Computed values

HSE gives LuMgNO (P4/mmm) a unit-cell volume (4 atoms) of 47.78 Å³ and a volume per atom of 11.94 Å³.
GGA-PBEsol gives tetragonal ordered PtSe$_{0.75}$S$_{0.25}$ (No. 121) a volume of the conventional unit cell (16 atoms) of 328.4 Å³.
r²SCAN+D3(BJ) gives BeSe (P63/mmc) a unit cell volume (Z = 2) of 58.15 Å³ and a volume per atom of 14.54 Å³.
r²SCAN+rVV10 predicts that orthorhombic VAt$_{2}$Cl (No. 63) has a cell volume V (Z = 4) of 527.8 Å³.
GGA-PBEsol predicts that rhombohedral CsNS$_{3}$ (No. 160) has a cell volume V (hexagonal axes, 15 atoms) of 402.3 Å³.
PET-OMat-S (machine-learned potential) gives Rb2CaSnCl5Br (Amm2) a unit cell volume of 696.9 Å³ and a number of formula units Z of 2.
r²SCAN predicts that orthorhombic Nb$_{2}$LaBaO$_{6}$ (No. 65) has a unit cell volume of 271.8 Å³ and a number of formula units Z of 2.
r²SCAN+rVV10 predicts that monoclinic TaCu$_{2}$O$_{4}$ (No. 14) has a unit cell volume of 375.5 Å³, a number of formula units Z of 4 and a volume per atom of 13.41 Å³.
GGA-PBEsol gives TiTaCu2 (P4/mmm) a cell volume V (Z = 1) of 56.83 Å³ and a volume per atom of 14.21 Å³.
PET-OMat-S (machine-learned potential) gives orthorhombic CoCeSi$_{2}$ (No. 63) a cell volume (16 atoms) of 268.9 Å³.
r²SCAN predicts that tetragonal GaInAg$_{2}$S$_{4}$ (No. 82) has a cell volume of 368.8 Å³, a number of formula units Z of 2 and a volume per atom of 23.05 Å³.
MACE-MPA-0 (machine-learned potential) gives orthorhombic ordered Sn$_{0.5}$Si$_{0.5}$O$_{2}$ (No. 31) a unit cell volume (12 atoms) of 122.7 Å³ and a volume per atom of 10.23 Å³.
GGA-PBEsol predicts that hexagonal InN (No. 187) has a unit-cell volume (2 atoms) of 26.05 Å³.
MACE-MPA-0 (machine-learned potential) predicts that Cd2ZrTiO6 (R3) has a cell volume (hexagonal axes) of 400.7 Å³, a number of formula units Z of 3 and a volume per atom of 13.36 Å³.
LDA gives orthorhombic HInO$_{2}$ (No. 58) a volume of the unit cell (8 atoms) of 76.68 Å³.
r²SCAN+rVV10 predicts that triclinic WAsO$_{4}$ (No. 1) has a cell volume V (72 atoms) of 1081 Å³.
r²SCAN gives tetragonal AuNiZrSi$_{2}$ (No. 119) a unit cell volume of 152.7 Å³, a number of atoms in the cell of 10 and a volume per atom of 15.27 Å³.
HSE gives orthorhombic Al$_{2}$PdCaGe (No. 42) a conventional cell volume of 380.4 Å³ and a number of atoms in the cell of 20.
GGA-PBEsol gives trigonal AlNb$_{2}$MoC$_{2}$ (No. 156) a volume of the unit cell (Z = 2) of 154.3 Å³.
r²SCAN predicts that orthorhombic FeW$_{3}$ (No. 65) has a unit cell volume (8 atoms) of 119.7 Å³.
r²SCAN predicts that tetragonal Zr$_{2}$LaNaO$_{6}$ (No. 123) has a unit cell volume (Z = 1) of 139.3 Å³.
PET-OMAD-S (machine-learned potential) predicts that orthorhombic PtTe$_{2}$ (No. 62) has a unit cell volume of 295.5 Å³ and a number of formula units Z of 4.
HISS gives monoclinic BiCoS$_{2}$ (No. 12) a volume of the conventional unit cell (8 atoms) of 156.1 Å³.
LDA predicts that TiCu4Cd (F-43m) has a unit cell volume (24 atoms) of 309.0 Å³.